P in dilute solid solution in MgN6Zr5 (space group C2/m) was studied in DFT (r2SCAN) (remark: it replaces N), where its ΔH_sol at saturation equals 2.52 eV and its volume difference relative to the pure host equals 12.7 Å³ per solute atom.
Dilute B_Ge in B20 iron monogermanide was studied in DFT (r2SCAN), where its ΔH_sol at saturation equals 1.58 eV and its volume difference relative to the pure host equals -8.0 Å³ per solute atom.
Within DFT (r2SCAN), Zn in dilute solid solution in Ba2Nb5O9 (space group P4/mmm) (remark: it replaces Nb) is found to have a ΔH_sol at saturation of 1.47 eV and a volume difference relative to the pure host of -1.4 Å³ per solute atom.
Within DFT (r2SCAN), a dilute Cu solute in CaMg2Au (space group Cmcm) (remark: it replaces Au) is found to have a ΔH_sol at saturation of 0.14 eV and a volume difference relative to the pure host of -5.1 Å³ per solute atom.
Cu in dilute solid solution in MoN6Ti5 (space group C2/m) was studied in DFT (r2SCAN) (remark: it replaces Ti), where its ΔH_sol at saturation equals 1.40 eV and its volume difference relative to the pure host equals 0.2 Å³ per solute atom.
Cu in dilute solid solution in manganese tetraboride (space group Pnnm) was studied in DFT (r2SCAN) (remark: it replaces B), where its ΔH_sol at saturation equals 2.45 eV and its volume difference relative to the pure host equals 7.0 Å³ per solute atom.
Bi in dilute solid solution in AlB2-type titanium diboride (space group P6/mmm) was studied in DFT (r2SCAN) (remark: it replaces Ti), where its ΔH_sol at saturation equals 7.62 eV and its volume difference relative to the pure host equals 14.0 Å³ per solute atom.
P in dilute solid solution in Bi2MnSr (space group I4/mmm) was studied in r²SCAN+rVV10 (remark: it replaces Bi), where its ΔH_sol at saturation equals 0.54 eV and its volume difference relative to the pure host equals -15.4 Å³ per solute atom.
Si in dilute solid solution in AsErPd (space group Pnma) was studied in DFT (r2SCAN) (remark: it replaces As), where its ΔH_sol at saturation equals 1.54 eV and its volume difference relative to the pure host equals -0.9 Å³ per solute atom.
Within DFT (r2SCAN), Al in dilute solid solution in titanium diantimonide (space group I4/mcm) (remark: it replaces Sb) is found to have a ΔH_sol at saturation of 1.04 eV and a volume difference relative to the pure host of -4.8 Å³ per solute atom.
Within DFT (r2SCAN), Ga in dilute solid solution in B2 ruthenium monoaluminide (remark: it replaces Al) is found to have a ΔH_sol at saturation of -0.01 eV, a volume difference relative to the pure host of 0.4 Å³ per solute atom and an E_bind of the solute with its most strongly bound neighboring vacancy of 0.15 eV.
P in dilute solid solution in LuPt2Si (space group Pnma) was studied in DFT (r2SCAN) (remark: it replaces Si), where its ΔH_sol at saturation equals 0.48 eV and its volume difference relative to the pure host equals -0.5 Å³ per solute atom.
Ga in dilute solid solution in NbPV (space group Pnma) was studied in DFT (r2SCAN) (remark: it replaces P), where its ΔH_sol at saturation equals -0.21 eV and its volume difference relative to the pure host equals 4.2 Å³ per solute atom.
As in dilute solid solution in B20 manganese silicide (space group P2_13) was studied in DFT (r2SCAN) (remark: it replaces Si), where its ΔH_sol at saturation equals 1.00 eV, its volume difference relative to the pure host equals 2.2 Å³ per solute atom and its μ_solute equals -0.1 μ_B.
Se in dilute solid solution in Cu3Au-type MnNi3 was studied in DFT (r2SCAN) (remark: it replaces Mn), where its ΔH_sol at saturation equals 1.31 eV and its volume difference relative to the pure host equals 2.0 Å³ per solute atom.
Sn in dilute solid solution in Al11Mn4 (space group P-1) was studied in DFT (r2SCAN) (remark: it replaces Al), where its ΔH_sol at saturation equals 0.99 eV and its volume difference relative to the pure host equals 7.7 Å³ per solute atom.
S in dilute solid solution in Ni2Zn20Zr (space group Fd-3m) was studied in DFT (r2SCAN) (remark: it replaces Zn), where its ΔH_sol at saturation equals 2.19 eV and its volume difference relative to the pure host equals 7.6 Å³ per solute atom.
Within DFT (r2SCAN), Sn in dilute solid solution in CdEuPb (space group P6_3mc) (remark: it replaces Pb) is found to have a ΔH_sol at saturation of 0.02 eV and a volume difference relative to the pure host of -4.3 Å³ per solute atom.
Within DFT (r2SCAN), a dilute Cu solute in Sc3SnC (space group Pm-3m) (remark: it replaces Sn) is found to have a ΔH_sol at saturation of -0.25 eV, a volume difference relative to the pure host of -3.9 Å³ per solute atom and an E_bind of the solute with its most strongly bound neighboring vacancy of -0.27 eV.
Within DFT (r2SCAN), Ga in dilute solid solution in Fe2Sc3Si3 (space group Cmcm) (remark: it replaces Si) is found to have a ΔH_sol at saturation of 0.30 eV and a volume difference relative to the pure host of 3.5 Å³ per solute atom.
Within DFT (r2SCAN), dilute C_O in iridium(IV) oxide (space group P4_2/mnm) is found to have a ΔH_sol at saturation of 2.91 eV and a volume difference relative to the pure host of 1.8 Å³ per solute atom.
Al in dilute solid solution in C14 Mn2Nb was studied in DFT (r2SCAN) (remark: it replaces Mn), where its ΔH_sol at saturation equals -0.15 eV and its volume difference relative to the pure host equals 1.7 Å³ per solute atom.
Nb in dilute solid solution in B2 nickel monoaluminide (space group Pm-3m) was studied in DFT (r2SCAN) (remark: it replaces Al), where its ΔH_sol at saturation equals 0.66 eV and its volume difference relative to the pure host equals 7.3 Å³ per solute atom.
A dilute La solute in Cr3Ge (space group Pm-3n) was studied in DFT (r2SCAN) (remark: it replaces Cr), where its ΔH_sol at saturation equals 6.22 eV and its volume difference relative to the pure host equals 45.6 Å³ per solute atom.
Within DFT (r2SCAN), Si in dilute solid solution in α-tungsten monocarbide (remark: it replaces C) is found to have a ΔH_sol at saturation of 3.59 eV and a volume difference relative to the pure host of 9.8 Å³ per solute atom.
Cu in dilute solid solution in nickel bismuthide (space group Cmcm) was studied in DFT (r2SCAN) (remark: it replaces Ni), where its ΔH_sol at saturation equals 0.10 eV and its volume difference relative to the pure host equals 4.1 Å³ per solute atom.
Zn in dilute solid solution in Ni3Sn4 (space group C2/m) was studied in DFT (r2SCAN) (remark: it replaces Ni), where its ΔH_sol at saturation equals 0.46 eV and its volume difference relative to the pure host equals 7.7 Å³ per solute atom.
Si in dilute solid solution in Sn2YZn (space group P4/nmm) was studied in DFT (r2SCAN) (remark: it replaces Sn), where its ΔH_sol at saturation equals 0.29 eV and its volume difference relative to the pure host equals -8.9 Å³ per solute atom.
Si in dilute solid solution in Cu3Ni (space group Pm-3m) was studied in DFT (r2SCAN) (remark: it replaces Cu), where its ΔH_sol at saturation equals 0.23 eV and its volume difference relative to the pure host equals 0.1 Å³ per solute atom.
Zr in dilute solid solution in Co3NiSi8 (space group Pm-3m) was studied in DFT (r2SCAN) (remark: it replaces Si), where its ΔH_sol at saturation equals 2.53 eV, its volume difference relative to the pure host equals 13.2 Å³ per solute atom and its E_bind of the solute with its most strongly bound neighboring vacancy equals 1.03 eV.
Within DFT (r2SCAN), a dilute Hf solute in CaGa4 (space group C2/m) (remark: it replaces Ga) is found to have a ΔH_sol at saturation of 1.60 eV and a volume difference relative to the pure host of 11.2 Å³ per solute atom.
Within r²SCAN+rVV10, Mn in dilute solid solution in CdI2-type titanium(IV) telluride (remark: it replaces Ti) is found to have a ΔH_sol at saturation of 0.24 eV, a volume difference relative to the pure host of 2.1 Å³ per solute atom and a μ_solute of 3.6 μ_B.